DFT results

## Ti₂Co₂CuAl₅ (P4/mbm)
DFT (r2SCAN) results
Ti 3d electron count per atom (filled states): 2.9
E_F-referenced center of mass of the occupied Ti 3d partial DOS: -2.00 eV
Co 3d electron count per atom (filled states): 8.0
E_F-referenced center of mass of the occupied Co 3d partial DOS: -2.00 eV
Cu 3d electron count per atom (filled states): 9.7
E_F-referenced center of mass of the occupied Cu 3d partial DOS: -3.64 eV

## SrNiAuP (P4/nmm)
DFT (r2SCAN) results
Ni 3d electron count per atom (filled states): 8.9
E_F-referenced center of mass of the occupied Ni 3d partial DOS: -2.40 eV
Au 5d electron count per atom (filled states): 9.8
E_F-referenced center of mass of the occupied Au 5d partial DOS: -4.47 eV
P 3p electron count per atom (filled states): 4.2
E_F-referenced center of mass of the occupied P 3p partial DOS: -3.93 eV

## AuSe6Br2 (P-1)
r2SCAN+rVV10 results
Au 5d electron count per atom (filled states): 9.5
gold 5d band centre (filled states only, valence band top at zero): -4.13 eV
Se 4p electron count per atom (filled states): 4.0
selenium 4p band centre (filled states only, valence band top at zero): -3.71 eV
Br 4p electron count per atom (filled states): 5.4
bromine 4p band centre (filled states only, valence band top at zero): -2.65 eV

## Ba3Si6O12N2 (P-3)
DFT (r2SCAN) results
Ba 5p electron count per atom (filled states): 5.9
barium 5p band centre (filled states only, valence band top at zero): -10.27 eV
Si 3p electron count per atom (filled states): 1.0
silicon 3p band centre (filled states only, valence band top at zero): -4.65 eV
O 2p electron count per atom (filled states): 5.2
oxygen 2p band centre (filled states only, valence band top at zero): -2.63 eV

## Y₂NbNi₉ (P4/mmm)
DFT (r2SCAN) results
Y 4d electron count per atom (filled states): 2.6
E_F-referenced center of mass of the occupied Y 4d partial DOS: -2.66 eV
Nb 4d electron count per atom (filled states): 4.4
E_F-referenced center of mass of the occupied Nb 4d partial DOS: -3.42 eV
Ni 3d electron count per atom (filled states): 8.9
E_F-referenced center of mass of the occupied Ni 3d partial DOS: -1.79 eV

## RbPbSnBr5 (C2/c)
r2SCAN+rVV10 results
Rb 4p electron count per atom (filled states): 6.0
rubidium 4p band centre (filled states only, valence band top at zero): -9.85 eV
Pb 6s electron count per atom (filled states): 2.0
lead 6s band centre (filled states only, valence band top at zero): -6.86 eV
Pb 6p electron count per atom (filled states): 1.4
Sn 5s electron count per atom (filled states): 1.9

## (NH₄)₂CdNi(SCN)₆ (P2₁/c)
r2SCAN+rVV10 results
N 2p electron count per atom (filled states): 3.8
nitrogen 2p band centre (filled states only, valence band top at zero): -5.10 eV
H 1s electron count per atom (filled states): 0.5
hydrogen 1s band centre (filled states only, valence band top at zero): -8.74 eV
S 3p electron count per atom (filled states): 4.4
sulfur 3p band centre (filled states only, valence band top at zero): -2.42 eV

## RbCu₂NiCl₈ (P3̄)
r2SCAN+U+rVV10 results
Rb 4p electron count per atom (filled states): 6.0
E_F-referenced center of mass of the occupied Rb 4p partial DOS: -8.59 eV
Cu 3d electron count per atom (filled states): 9.3
E_F-referenced center of mass of the occupied Cu 3d partial DOS: -3.57 eV
Ni 3d electron count per atom (filled states): 8.3
E_F-referenced center of mass of the occupied Ni 3d partial DOS: -3.30 eV

## ordered Sc₅Sb₁.₅As₁.₅ (P6̄2m)
DFT (r2SCAN) results
Sc 3d electron count per atom (filled states): 2.0
E_F-referenced center of mass of the occupied Sc 3d partial DOS: -1.84 eV
Sb 5s electron count per atom (filled states): 1.5
E_F-referenced center of mass of the occupied Sb 5s partial DOS: -10.35 eV
Sb 5p electron count per atom (filled states): 3.9
E_F-referenced center of mass of the occupied Sb 5p partial DOS: -3.63 eV

## Fe₂RuGa (F4̄3m)
DFT (r2SCAN) results
Ga 4p electron count per atom (filled states): 2.6
E_F-referenced center of mass of the occupied Ga 4p partial DOS: -3.81 eV

## AgTaS₃ (Cmcm)
DFT (r2SCAN) results
Ag 4d electron count per atom (filled states): 9.8
E_F-referenced center of mass of the occupied Ag 4d partial DOS: -3.87 eV
Ta 5d electron count per atom (filled states): 3.6
S 3p electron count per atom (filled states): 4.5
E_F-referenced center of mass of the occupied S 3p partial DOS: -3.90 eV

## finnemanite (Pb₅As₃O₉Cl)
DFT (r2SCAN) results
As 4p electron count per atom (filled states): 1.8
arsenic 4p band centre (filled states only, valence band top at zero): -3.54 eV
O 2p electron count per atom (filled states): 4.9
oxygen 2p band centre (filled states only, valence band top at zero): -2.76 eV
Cl 3p electron count per atom (filled states): 5.5
chlorine 3p band centre (filled states only, valence band top at zero): -2.04 eV

## Zr₈Al₂C₃N₃ (P3̄m1)
DFT (r2SCAN) results
N 2p electron count per atom (filled states): 4.1
E_F-referenced center of mass of the occupied N 2p partial DOS: -5.29 eV

## La2Zn (C2/m)
DFT (r2SCAN) results
La 5d electron count per atom (filled states): 2.5
E_F-referenced center of mass of the occupied La 5d partial DOS: -1.07 eV
La 4f electron count per atom (filled states): 0.1
E_F-referenced center of mass of the occupied La 4f partial DOS: -0.72 eV
Zn 3d electron count per atom (filled states): 9.9
E_F-referenced center of mass of the occupied Zn 3d partial DOS: -7.20 eV

## C₁₂H₁₄O₁₀ (P1̄)
r2SCAN+rVV10 results
C 2p electron count per atom (filled states): 2.5
carbon 2p band centre (filled states only, valence band top at zero): -4.71 eV
H 1s electron count per atom (filled states): 0.6
hydrogen 1s band centre (filled states only, valence band top at zero): -5.98 eV
O 2p electron count per atom (filled states): 4.7
oxygen 2p band centre (filled states only, valence band top at zero): -3.48 eV

## LaScSi (P4/nmm)
DFT (r2SCAN) results
La 5d electron count per atom (filled states): 2.2
E_F-referenced center of mass of the occupied La 5d partial DOS: -1.78 eV
La 4f electron count per atom (filled states): 0.1
E_F-referenced center of mass of the occupied La 4f partial DOS: -1.48 eV
Sc 3d electron count per atom (filled states): 1.8
E_F-referenced center of mass of the occupied Sc 3d partial DOS: -1.67 eV

## KAgBaCl₄ (P2₁/m)
r2SCAN+rVV10 results
Cl 3p electron count per atom (filled states): 5.7
chlorine 3p band centre (filled states only, valence band top at zero): -2.19 eV

## Y₁₂Ru₆Bi (Im3̄)
DFT (r2SCAN) results
Bi 6p electron count per atom (filled states): 3.9
E_F-referenced center of mass of the occupied Bi 6p partial DOS: -2.88 eV

## Ta₆NiSn₂ (P6̄2m)
DFT (r2SCAN) results
Ta 5d electron count per atom (filled states): 4.1
E_F-referenced center of mass of the occupied Ta 5d partial DOS: -2.35 eV
Ni 3d electron count per atom (filled states): 8.6
E_F-referenced center of mass of the occupied Ni 3d partial DOS: -3.19 eV
Sn 5s electron count per atom (filled states): 1.3
E_F-referenced center of mass of the occupied Sn 5s partial DOS: -8.82 eV

## Nb4GeC2As (P-6m2)
DFT (r2SCAN) results
C 2p electron count per atom (filled states): 3.2
E_F-referenced center of mass of the occupied C 2p partial DOS: -4.66 eV
As 4s electron count per atom (filled states): 1.5
E_F-referenced center of mass of the occupied As 4s partial DOS: -11.99 eV
As 4p electron count per atom (filled states): 3.6
E_F-referenced center of mass of the occupied As 4p partial DOS: -4.09 eV

## Zr₂Ru₅ZnB₂ (P4/mbm)
DFT (r2SCAN) results
Zr 4d electron count per atom (filled states): 2.8
E_F-referenced center of mass of the occupied Zr 4d partial DOS: -2.69 eV
Ru 4d electron count per atom (filled states): 7.4
E_F-referenced center of mass of the occupied Ru 4d partial DOS: -2.48 eV
Zn 3d electron count per atom (filled states): 9.9
E_F-referenced center of mass of the occupied Zn 3d partial DOS: -6.88 eV

## Ir2CuGe (Fm-3m)
DFT (r2SCAN) results
Ge 4p electron count per atom (filled states): 2.8
E_F-referenced center of mass of the occupied Ge 4p partial DOS: -5.52 eV

## Sr₃Co₂RuO₉ (P1)
r2SCAN+U results
Co 3d electron count per atom (filled states): 6.8
E_F-referenced center of mass of the occupied Co 3d partial DOS: -4.72 eV
Ru 4d electron count per atom (filled states): 5.4
E_F-referenced center of mass of the occupied Ru 4d partial DOS: -4.95 eV
O 2p electron count per atom (filled states): 5.1
E_F-referenced center of mass of the occupied O 2p partial DOS: -2.75 eV

## Ir₂CoGa (Fm3̄m)
DFT (r2SCAN) results
Ga 4p electron count per atom (filled states): 2.4
E_F-referenced center of mass of the occupied Ga 4p partial DOS: -4.63 eV